{"formula": "CaB₃O₅(OH)", "sg": "Pna2₁", "xc": "r2SCAN meta-GGA", "Kurtz–Perry effective second-harmonic generation coefficient dKP [pm/V]": 0.62, "maximum SHG coefficient d for parallel pump and harmonic polarizations [pm/V]": 0.88, "Miller's ratio [pm/V]": 0.130}
{"formula": "LiGaSe2", "sg": "Pna21", "xc": "r2SCAN meta-GGA", "Kurtz–Perry effective second-harmonic generation coefficient dKP [pm/V]": 9.78, "maximum SHG coefficient d for parallel pump and harmonic polarizations [pm/V]": 19.7, "Miller's ratio [pm/V]": 0.125}